Calculated properties

Formula	Symmetry	Method	Result
TbNiC₂	Amm2	r²SCAN	energy above hull 0.0 meV/atom; states at Fermi level 0.28 per eV per atom; unenhanced Sommerfeld coefficient 2.68 mJ/(mol K²); density 8.24 g/cm³
Ru₇Ag	Fmm2	PBEsol+DMFT	electronic heat capacity coefficient γ 26.008 mJ/(mol K²)